## half-Heusler MgAuSn (space group F$\bar{4}$3m)
DFT-r2SCAN results
volume of the conventional unit cell (12 atoms): 267.3 Å³
volume per atom: 22.27 Å³

## Cs3Sn2Br5Cl2 (space group I4/mmm)
r2SCAN+rVV10 results
cell volume (24 atoms): 951.6 Å³